rhombohedral VSe$_{2}$ (R$\bar{3}$m) was studied in r²SCAN+rVV10, where its volume of the conventional unit cell (hexagonal axes, 9 atoms) equals 188.8 Å³. monoclinic HfZrTi$_{2}$O$_{8}$ (P2) was studied in PET-OMat-S (machine-learned potential), where its volume of the conventional unit cell equals 156.6 Å³ and its number of formula units Z equals 1. CaGeSi (R3m) was studied in r2SCAN, where its unit cell volume (hexagonal axes) equals 208.0 Å³ and its number of formula units Z equals 3. Within r2SCAN, orthorhombic CrMnB (Fddd) is found to have a cell volume V (Z = 16) of 447.8 Å³. gamma-brass Au$_{9}$In$_{4}$ was studied in PBEsol, where its volume of the conventional unit cell equals 956.4 Å³ and its number of formula units Z equals 4. Within r2SCAN, BaLaCu4O8 (Pmmm) is found to have a volume of the conventional unit cell of 203.7 Å³, a number of atoms in the cell of 14 and a volume per atom of 14.55 Å³. hexagonal CsBrCl$_{2}$ (P6$_{3}$/mmc) was studied in vdW-DF, where its cell volume V (Z = 2) equals 417.1 Å³. IrNi2Ge4 (R-3m) was studied in LDA, where its volume of the conventional unit cell (hexagonal axes) equals 310.0 Å³ and its number of formula units Z equals 3. trigonal SrRh$_{2}$S$_{6}$ (P$\bar{3}$1m) was studied in HSE06, where its unit cell volume equals 177.4 Å³, its number of atoms in the cell equals 9 and its volume per atom equals 19.71 Å³. Mo2Pt2Se7Te (P3m1) was studied in GFN1-xTB (tight binding), where its volume of the unit cell equals 229.5 Å³ and its number of formula units Z equals 1. Within rVV10, orthorhombic CS$_{2}$ (Pnma) is found to have a unit cell volume of 299.9 Å³ and a number of formula units Z of 4. Within MACE-MPA-0 (machine-learned potential), rhombohedral TaIrPtAl (R3m) (remark: doubtful: it relaxed to a cell whose proportions differ from the given one's by over 8%) is found to have a cell volume V (hexagonal axes) of 191.9 Å³, a number of formula units Z of 3 and a volume per atom of 15.99 Å³. orthorhombic Sr$_{3}$CaRh (Ima2) was studied in r2SCAN, where its conventional cell volume (20 atoms) equals 802.2 Å³ and its volume per atom equals 40.11 Å³. orthorhombic KCaClBr$_{2}$ (Cmcm) was studied in optB86b-vdW, where its volume of the conventional unit cell (20 atoms) equals 599.1 Å³. orthorhombic LaPdAl (Pnma) was studied in PBEsol, where its unit-cell volume (Z = 4) equals 254.8 Å³. NbRu5CoAl5 (I-4m2) was studied in HSE12s, where its volume of the conventional unit cell equals 316.0 Å³ and its number of formula units Z equals 2.